Formula  Space group  Functional  Volume of the conventional unit cell (24 atoms) [Å³]  Volume per atom [Å³]
Mg2NbN3  No. 15  DFT-r2SCAN  293.2  12.22